We ran r2SCAN+rVV10 on NaCdSe (No. 2) and found that its mean Bader atomic volume of sodium is 10.0 Å³, its mean Bader atomic volume of cadmium is 26.4 Å³ and its mean Bader atomic volume of selenium is 36.8 Å³.
We ran r2SCAN on Y$_7$RhS$_5$ (No. 63) and found that its mean Bader atomic volume of yttrium is 16.9 Å³, its mean Bader atomic volume of rhodium is 39.7 Å³ and its mean Bader atomic volume of sulfur is 26.9 Å³.
When YScMn$_2$Si$_2$C (No. 8) is calculated with r2SCAN, the mean Bader atomic volume of yttrium is 14.4 Å³, the mean Bader atomic volume of scandium is 11.2 Å³, the mean Bader atomic volume of manganese is 12.9 Å³, the mean Bader atomic volume of silicon is 21.3 Å³ and the mean Bader atomic volume of carbon is 14.4 Å³.
When BaNp$_2$S$_4$ (No. 63) is calculated with r2SCAN+rVV10, the mean Bader atomic volume of barium is 26.4 Å³, the mean Bader atomic volume of neptunium is 21.1 Å³ and the mean Bader atomic volume of sulfur is 30.3 Å³.
When CsLiTcBr6 (P312) is calculated with r2SCAN+rVV10, the mean Bader atomic volume of cesium is 39.3 Å³, the mean Bader atomic volume of lithium is 3.7 Å³, the mean Bader atomic volume of technetium is 13.8 Å³ and the mean Bader atomic volume of bromine is 37.4 Å³.
When Mg5Zn3 (P63/mcm) is calculated with r2SCAN, the mean Bader atomic volume of magnesium is 8.0 Å³ and the mean Bader atomic volume of zinc is 37.8 Å³.
We ran r2SCAN on Ta2V3W6 (C2/m) and found that its mean Bader atomic volume of tantalum is 16.2 Å³, its mean Bader atomic volume of vanadium is 11.0 Å³ and its mean Bader atomic volume of tungsten is 17.6 Å³.
We ran r2SCAN on DyWO$_4$Cl (No. 12) and found that its mean Bader atomic volume of dysprosium is 13.4 Å³, its mean Bader atomic volume of tungsten is 11.4 Å³, its mean Bader atomic volume of oxygen is 16.0 Å³ and its mean Bader atomic volume of chlorine is 30.7 Å³.
When Ba2Pt3AgGa4 (P-4m2) is calculated with r2SCAN, the mean Bader atomic volume of barium is 24.4 Å³, the mean Bader atomic volume of platinum is 26.8 Å³, the mean Bader atomic volume of silver is 20.9 Å³ and the mean Bader atomic volume of gallium is 16.1 Å³.
We ran r2SCAN+rVV10 on RbAtCl$_4$ (No. 140) and found that its mean Bader atomic volume of rubidium is 26.6 Å³, its mean Bader atomic volume of astatine is 30.0 Å³ and its mean Bader atomic volume of chlorine is 34.2 Å³.
When Sr$_2$CaAl (No. 123) is calculated with r2SCAN, the mean Bader atomic volume of strontium is 26.1 Å³, the mean Bader atomic volume of calcium is 55.2 Å³ and the mean Bader atomic volume of aluminum is 52.2 Å³.
We ran r2SCAN+rVV10 on C$_{14}$H$_{14}$ClNO$_4$ (No. 9) and found that its mean Bader atomic volume of carbon is 9.2 Å³, its mean Bader atomic volume of hydrogen is 5.9 Å³, its mean Bader atomic volume of oxygen is 16.5 Å³, its mean Bader atomic volume of nitrogen is 13.3 Å³ and its mean Bader atomic volume of chlorine is 30.3 Å³.
We ran r2SCAN on LiCa$_2$CuN$_2$ (No. 136) and found that its mean Bader atomic volume of lithium is 3.6 Å³, its mean Bader atomic volume of calcium is 13.5 Å³, its mean Bader atomic volume of copper is 21.0 Å³ and its mean Bader atomic volume of nitrogen is 19.8 Å³.
When MnNi$_2$Pt (No. 119) is calculated with r2SCAN, the mean Bader atomic volume of manganese is 9.8 Å³, the mean Bader atomic volume of nickel is 11.1 Å³ and the mean Bader atomic volume of platinum is 18.0 Å³.
We ran r2SCAN on Y$_2$MgRh$_2$ (No. 71) and found that its mean Bader atomic volume of yttrium is 16.4 Å³, its mean Bader atomic volume of magnesium is 7.4 Å³ and its mean Bader atomic volume of rhodium is 31.9 Å³.
We ran r2SCAN on GdY2Mg3Pd2Ag (Amm2) and found that its mean Bader atomic volume of gadolinium is 20.5 Å³, its mean Bader atomic volume of yttrium is 17.8 Å³, its mean Bader atomic volume of magnesium is 8.8 Å³, its mean Bader atomic volume of palladium is 37.9 Å³ and its mean Bader atomic volume of silver is 42.3 Å³.
We ran r2SCAN+U on Mn3Sb(PO4)4 (Pm) and found that its mean Bader atomic volume of manganese is 9.7 Å³, its mean Bader atomic volume of antimony is 9.5 Å³, its mean Bader atomic volume of phosphorus is 2.8 Å³ and its mean Bader atomic volume of oxygen is 14.8 Å³.
When Ca$_3$Au$_4$Si$_2$ (No. 12) is calculated with r2SCAN, the mean Bader atomic volume of calcium is 13.7 Å³, the mean Bader atomic volume of gold is 29.4 Å³ and the mean Bader atomic volume of silicon is 20.4 Å³.
When Rb3Y2PuTe6 (C2/m) is calculated with r2SCAN+rVV10, the mean Bader atomic volume of rubidium is 29.7 Å³, the mean Bader atomic volume of yttrium is 16.7 Å³, the mean Bader atomic volume of plutonium is 23.5 Å³ and the mean Bader atomic volume of tellurium is 50.4 Å³.
When La$_4$CoAu$_3$ (No. 123) is calculated with r2SCAN, the mean Bader atomic volume of lanthanum is 22.9 Å³, the mean Bader atomic volume of cobalt is 24.4 Å³ and the mean Bader atomic volume of gold is 30.5 Å³.
We ran r2SCAN on Y$_5$NS$_4$ (No. 139) and found that its mean Bader atomic volume of yttrium is 15.0 Å³, its mean Bader atomic volume of nitrogen is 19.3 Å³ and its mean Bader atomic volume of sulfur is 26.3 Å³.
When Ca$_5$Al$_2$Sn$_5$ (No. 12) is calculated with r2SCAN, the mean Bader atomic volume of calcium is 15.5 Å³, the mean Bader atomic volume of aluminum is 18.4 Å³ and the mean Bader atomic volume of tin is 42.7 Å³.
When C$_{10}$H$_{12}$MoO$_2$S$_4$ (No. 2) is calculated with r2SCAN+rVV10, the mean Bader atomic volume of molybdenum is 13.7 Å³, the mean Bader atomic volume of hydrogen is 6.6 Å³, the mean Bader atomic volume of carbon is 10.1 Å³, the mean Bader atomic volume of oxygen is 20.0 Å³ and the mean Bader atomic volume of sulfur is 27.5 Å³.
We ran r2SCAN on Mn$_2$RhPd$_9$ (No. 123) and found that its mean Bader atomic volume of manganese is 10.8 Å³, its mean Bader atomic volume of rhodium is 14.9 Å³ and its mean Bader atomic volume of palladium is 15.7 Å³.
We ran r2SCAN on La$_2$Ag$_2$As$_3$ (No. 12) and found that its mean Bader atomic volume of lanthanum is 22.6 Å³, its mean Bader atomic volume of silver is 20.9 Å³ and its mean Bader atomic volume of arsenic is 27.8 Å³.
When Ba$_2$CaGa$_2$As$_4$ (No. 12) is calculated with r2SCAN+rVV10, the mean Bader atomic volume of barium is 28.3 Å³, the mean Bader atomic volume of calcium is 13.9 Å³, the mean Bader atomic volume of gallium is 16.7 Å³ and the mean Bader atomic volume of arsenic is 34.0 Å³.
We ran r2SCAN+U on NiWO$_4$ (No. 14) and found that its mean Bader atomic volume of nickel is 8.9 Å³, its mean Bader atomic volume of tungsten is 8.5 Å³ and its mean Bader atomic volume of oxygen is 12.0 Å³.
We ran r2SCAN on Zr4Cr (I4/m) and found that its mean Bader atomic volume of zirconium is 21.4 Å³ and its mean Bader atomic volume of chromium is 22.9 Å³.
We ran r2SCAN+U+rVV10 on KNiIrBr6 (P312) and found that its mean Bader atomic volume of potassium is 22.4 Å³, its mean Bader atomic volume of nickel is 11.1 Å³, its mean Bader atomic volume of iridium is 16.4 Å³ and its mean Bader atomic volume of bromine is 34.4 Å³.
When BaCu3F9 (Amm2) is calculated with r2SCAN, the mean Bader atomic volume of barium is 27.5 Å³, the mean Bader atomic volume of copper is 8.1 Å³ and the mean Bader atomic volume of fluorine is 14.0 Å³.
When Mg$_2$SnS$_4$ (No. 91) is calculated with r2SCAN, the mean Bader atomic volume of magnesium is 6.1 Å³, the mean Bader atomic volume of tin is 14.5 Å³ and the mean Bader atomic volume of sulfur is 31.1 Å³.
We ran r2SCAN on Ca$_2$TiPt$_7$P$_3$ (No. 119) and found that its mean Bader atomic volume of calcium is 12.3 Å³, its mean Bader atomic volume of titanium is 9.1 Å³, its mean Bader atomic volume of platinum is 19.9 Å³ and its mean Bader atomic volume of phosphorus is 15.3 Å³.